{"formula": "β-Mn-type Pd3Ag2S", "xc": "r²SCAN", "vibrational Helmholtz free energy at 50 K [meV atom⁻¹]": 25, "vibrational Helmholtz free energy at 100 K [meV atom⁻¹]": 18, "vibrational Helmholtz free energy at 200 K [meV atom⁻¹]": -9, "vibrational Helmholtz free energy at 298 K [meV atom⁻¹]": -46, "vibrational Helmholtz free energy at 600 K [meV atom⁻¹]": -205, "vibrational Helmholtz free energy at 1000 K [meV atom⁻¹]": -474}